We ran DFT-r2SCAN on a random alloy of Zr2Si0.75Co0.25 in I4/mcm and found that its mixing energy per atom (ΔE$_{mix}$) is 37.5 meV/atom, its alloy interaction parameter is 0.600 eV per shared site, its mass density is 6.28 g/cm3 and its relative volume of mixing ΔV$_{mix}$/V$_{Vegard}$ is 0.1 %.
We ran DFT-r2SCAN on a random alloy of Mo3Ge0.75Ga0.25 in Pm-3n and found that its mixing energy per atom (ΔE$_{mix}$) is -3.9 meV/atom, its alloy interaction parameter is -0.083 eV per shared site, its mass density is 9.94 g/cm3 and its relative volume of mixing ΔV$_{mix}$/V$_{Vegard}$ is 0.0 %.